When MgMnVO4 in C2221, no. 20 is calculated with r²SCAN+U, the electrons per atom (filled shells, Mn 3d) is 5.2, the band centre from the valence band top (filled shells, Mn 3d) is -2.61 eV, the electrons per atom (filled shells, V 3d) is 2.9, the band centre from the valence band top (filled shells, V 3d) is -3.49 eV, the electrons per atom (filled shells, O 2p) is 5.2 and the band centre from the valence band top (filled shells, O 2p) is -3.82 eV.

When V5Mo6Mn in Immm, no. 71 is calculated with r²SCAN, the electrons per atom (filled shells, V 3d) is 3.9, the band centre from the Fermi level (filled shells, V 3d) is -1.76 eV, the electrons per atom (filled shells, Mo 4d) is 5.3, the band centre from the Fermi level (filled shells, Mo 4d) is -2.38 eV, the electrons per atom (filled shells, Mn 3d) is 5.8 and the band centre from the Fermi level (filled shells, Mn 3d) is -2.11 eV.

We ran r²SCAN on FePd6Cu5 in Cmmm and found that its electrons per atom (filled shells, Fe 3d) is 6.3, its band centre from the Fermi level (filled shells, Fe 3d) is -4.20 eV, its electrons per atom (filled shells, Pd 4d) is 9.5, its band centre from the Fermi level (filled shells, Pd 4d) is -2.90 eV, its electrons per atom (filled shells, Cu 3d) is 9.8 and its band centre from the Fermi level (filled shells, Cu 3d) is -2.16 eV.

We ran r²SCAN on Pd3AgAu12 in P4/mmm, no. 123 and found that its electrons per atom (filled shells, Pd 4d) is 9.5, its band centre from the Fermi level (filled shells, Pd 4d) is -2.03 eV, its electrons per atom (filled shells, Ag 4d) is 9.9, its band centre from the Fermi level (filled shells, Ag 4d) is -4.52 eV, its electrons per atom (filled shells, Au 5d) is 9.8 and its band centre from the Fermi level (filled shells, Au 5d) is -4.13 eV.

When BaSm2Te4 in Pnma is calculated with r²SCAN+rVV10, the electrons per atom (filled shells, Ba 5p) is 6.0, the band centre from the valence band top (filled shells, Ba 5p) is -13.31 eV, the electrons per atom (filled shells, Sm 5d) is 1.9, the electrons per atom (filled shells, Te 5s) is 1.7, the band centre from the valence band top (filled shells, Te 5s) is -10.30 eV and the electrons per atom (filled shells, Te 5p) is 4.8.

When Pt7Sn3 in C2/m, no. 12 is calculated with r²SCAN, the electrons per atom (filled shells, Pt 5d) is 9.1, the band centre from the Fermi level (filled shells, Pt 5d) is -3.39 eV, the electrons per atom (filled shells, Sn 5s) is 1.4, the band centre from the Fermi level (filled shells, Sn 5s) is -8.21 eV, the electrons per atom (filled shells, Sn 5p) is 2.5 and the band centre from the Fermi level (filled shells, Sn 5p) is -5.00 eV.

We ran r²SCAN on BaCu2Sb2 in P4/nmm and found that its electrons per atom (filled shells, Ba 5p) is 6.0, its band centre from the Fermi level (filled shells, Ba 5p) is -13.56 eV, its electrons per atom (filled shells, Cu 3d) is 9.8, its band centre from the Fermi level (filled shells, Cu 3d) is -2.95 eV, its electrons per atom (filled shells, Sb 5s) is 1.8 and its band centre from the Fermi level (filled shells, Sb 5s) is -9.40 eV.

When C5H5CoN5O3 in P-1 is calculated with r²SCAN+rVV10, the electrons per atom (filled shells, Co 3d) is 7.2, the band centre from the valence band top (filled shells, Co 3d) is -2.07 eV, the electrons per atom (filled shells, C 2p) is 2.2, the band centre from the valence band top (filled shells, C 2p) is -6.43 eV, the electrons per atom (filled shells, O 2p) is 4.8 and the band centre from the valence band top (filled shells, O 2p) is -4.81 eV.

We ran r²SCAN on La3Ni2Al3 in Cmcm, no. 63 and found that its electrons per atom (filled shells, Al 3p) is 2.1 and its band centre from the Fermi level (filled shells, Al 3p) is -2.12 eV.

We ran r²SCAN on CaLaPd2Ge4 in Amm2, no. 38 and found that its electrons per atom (filled shells, Ge 4s) is 1.4, its band centre from the Fermi level (filled shells, Ge 4s) is -8.71 eV, its electrons per atom (filled shells, Ge 4p) is 2.9 and its band centre from the Fermi level (filled shells, Ge 4p) is -3.06 eV.

When Hg2B12H12 in P21/c, no. 14 is calculated with r²SCAN, the electrons per atom (filled shells, Hg 5d) is 9.9, the band centre from the valence band top (filled shells, Hg 5d) is -5.26 eV, the electrons per atom (filled shells, B 2p) is 2.4, the band centre from the valence band top (filled shells, B 2p) is -2.71 eV, the electrons per atom (filled shells, H 1s) is 1.0 and the band centre from the valence band top (filled shells, H 1s) is -2.83 eV.

We ran r²SCAN+U on Pb8MnSi6O21 in R-3c, no. 167 and found that its electrons per atom (filled shells, Si 3p) is 0.9, its band centre from the valence band top (filled shells, Si 3p) is -5.07 eV, its electrons per atom (filled shells, O 2p) is 5.1 and its band centre from the valence band top (filled shells, O 2p) is -3.42 eV.

When RbNa2SbS4 in I-42m, no. 121 is calculated with r²SCAN+rVV10, the electrons per atom (filled shells, Rb 4p) is 6.0, the band centre from the valence band top (filled shells, Rb 4p) is -9.46 eV, the electrons per atom (filled shells, Sb 5s) is 1.3, the band centre from the valence band top (filled shells, Sb 5s) is -10.09 eV, the electrons per atom (filled shells, Sb 5p) is 2.5 and the electrons per atom (filled shells, S 3p) is 4.9.

When BaSrMnTe3 in Pnma, no. 62 is calculated with r²SCAN+rVV10, the electrons per atom (filled shells, Ba 5p) is 6.0, the band centre from the valence band top (filled shells, Ba 5p) is -13.19 eV, the electrons per atom (filled shells, Mn 3d) is 5.4, the band centre from the valence band top (filled shells, Mn 3d) is -2.93 eV, the electrons per atom (filled shells, Te 5s) is 1.8 and the band centre from the valence band top (filled shells, Te 5s) is -10.28 eV.

We ran r²SCAN+rVV10 on La4PtPS2 in P2/m, no. 10 and found that its electrons per atom (filled shells, La 5d) is 2.0, its band centre from the Fermi level (filled shells, La 5d) is -2.89 eV, its electrons per atom (filled shells, La 4f) is 0.2, its band centre from the Fermi level (filled shells, La 4f) is -2.67 eV, its electrons per atom (filled shells, Pt 5d) is 8.9 and its band centre from the Fermi level (filled shells, Pt 5d) is -3.58 eV.

When Sc4Pt5Cu in P4/mmm, no. 123 is calculated with r²SCAN, the electrons per atom (filled shells, Sc 3d) is 1.8, the band centre from the Fermi level (filled shells, Sc 3d) is -3.07 eV, the electrons per atom (filled shells, Pt 5d) is 9.0, the band centre from the Fermi level (filled shells, Pt 5d) is -3.74 eV, the electrons per atom (filled shells, Cu 3d) is 9.8 and the band centre from the Fermi level (filled shells, Cu 3d) is -2.57 eV.